r2SCAN+SOC predicts that electrons in the conduction band of SrAl2Si2 (P-3m1) (remark: The undoped crystal's own electrons and holes change the coefficient by 10 μV/K or more up to 10²⁰ per cm³ at 300 K, up to 10²⁰ at 600 K and up to 10²⁰ at 900 K, and the second set's often at heavier doping and lower temperature too. Those values hang on the overlap, and on giving electrons and holes the same relaxation time. r2SCAN can close a real gap. HSE06 gives these bands no gap) has a Seebeck coefficient at 900 K (doping 1e+18 per cm³) of -58 μV/K, a Seebeck coefficient at 900 K (doping 1e+19 per cm³) of -59 μV/K, a Seebeck coefficient at 900 K (doping 1e+20 per cm³) of -70 μV/K and a Seebeck coefficient at 900 K (doping 1e+21 per cm³) of -75 μV/K. HSE06+SOC gives electrons in the conduction band of silver metasilicate (P2_12_12_1) a Seebeck coefficient at 900 K (doping 1e+18 per cm³) of -544 μV/K, a Seebeck coefficient at 900 K (doping 1e+19 per cm³) of -347 μV/K and a Seebeck coefficient at 900 K (doping 1e+20 per cm³) of -164 μV/K. r2SCAN+SOC predicts that p-type transport in Na3LiP2O7 (C222_1) (remark: The holes are so heavy that they may hop rather than move in bands, which the calculation assumes) has a Seebeck coefficient at 900 K (doping 1e+18 per cm³) of 859 μV/K, a Seebeck coefficient at 900 K (doping 1e+19 per cm³) of 660 μV/K, a Seebeck coefficient at 900 K (doping 1e+20 per cm³) of 462 μV/K and a Seebeck coefficient at 900 K (doping 1e+21 per cm³) of 264 μV/K. r2SCAN+SOC predicts that electrons in the conduction band of δ-germanium disulphide (I4_1/acd) has a Seebeck coefficient at 900 K (doping 1e+18 per cm³) of -675 μV/K, a Seebeck coefficient at 900 K (doping 1e+19 per cm³) of -477 μV/K, a Seebeck coefficient at 900 K (doping 1e+20 per cm³) of -285 μV/K and a Seebeck coefficient at 900 K (doping 1e+21 per cm³) of -122 μV/K. HSE06+SOC gives electrons in the conduction band of Cs4Sb2O5 (Cm) a Seebeck coefficient at 900 K (doping 1e+18 per cm³) of -756 μV/K, a Seebeck coefficient at 900 K (doping 1e+19 per cm³) of -558 μV/K, a Seebeck coefficient at 900 K (doping 1e+20 per cm³) of -360 μV/K and a Seebeck coefficient at 900 K (doping 1e+21 per cm³) of -169 μV/K. r2SCAN+SOC predicts that holes in Cd2TeS (R3m) (remark: The undoped crystal's own electrons and holes change the coefficient by 10 μV/K or more up to 10¹⁹ per cm³ at 600 K and up to 10¹⁹ at 900 K, and the second set's often at heavier doping and lower temperature too. Those values, of which some even have their sign reversed, hang on the gap, and on giving electrons and holes the same relaxation time. r2SCAN usually makes a gap too narrow. HSE06 gives these bands a gap of 0.59 eV) has a Seebeck coefficient at 900 K (doping 1e+18 per cm³) of -59 μV/K, a Seebeck coefficient at 900 K (doping 1e+19 per cm³) of 125 μV/K, a Seebeck coefficient at 900 K (doping 1e+20 per cm³) of 182 μV/K and a Seebeck coefficient at 900 K (doping 1e+21 per cm³) of 69 μV/K. r2SCAN+SOC gives electrons in the conduction band of Sr5Ge2N6 (C2/c) a Seebeck coefficient at 900 K (doping 1e+18 per cm³) of -485 μV/K, a Seebeck coefficient at 900 K (doping 1e+19 per cm³) of -290 μV/K and a Seebeck coefficient at 900 K (doping 1e+20 per cm³) of -117 μV/K. r2SCAN+SOC predicts that electrons in the conduction band of B1 barium monotelluride has a Seebeck coefficient at 900 K (doping 1e+18 per cm³) of -632 μV/K, a Seebeck coefficient at 900 K (doping 1e+19 per cm³) of -435 μV/K, a Seebeck coefficient at 900 K (doping 1e+20 per cm³) of -242 μV/K and a Seebeck coefficient at 900 K (doping 1e+21 per cm³) of -86 μV/K. HSE06+SOC gives electrons in the conduction band of Cu3AsSe2S2 (C2) a Seebeck coefficient at 900 K (doping 1e+18 per cm³) of 24 μV/K, a Seebeck coefficient at 900 K (doping 1e+19 per cm³) of -30 μV/K, a Seebeck coefficient at 900 K (doping 1e+20 per cm³) of -178 μV/K and a Seebeck coefficient at 900 K (doping 1e+21 per cm³) of -83 μV/K. HSE06+SOC gives electrons in the conduction band of zinc selenate (Cmcm) a Seebeck coefficient at 900 K (doping 1e+18 per cm³) of -517 μV/K, a Seebeck coefficient at 900 K (doping 1e+19 per cm³) of -321 μV/K and a Seebeck coefficient at 900 K (doping 1e+20 per cm³) of -142 μV/K. HSE06+SOC predicts that electrons in the conduction band of calcium triphosphide (P-1) has a Seebeck coefficient at 900 K (doping 1e+18 per cm³) of -102 μV/K, a Seebeck coefficient at 900 K (doping 1e+19 per cm³) of -204 μV/K and a Seebeck coefficient at 900 K (doping 1e+20 per cm³) of -104 μV/K. r2SCAN+SOC gives electrons in MgSeO4 (Pnma) a Seebeck coefficient at 900 K (doping 1e+18 per cm³) of -562 μV/K, a Seebeck coefficient at 900 K (doping 1e+19 per cm³) of -366 μV/K and a Seebeck coefficient at 900 K (doping 1e+20 per cm³) of -180 μV/K.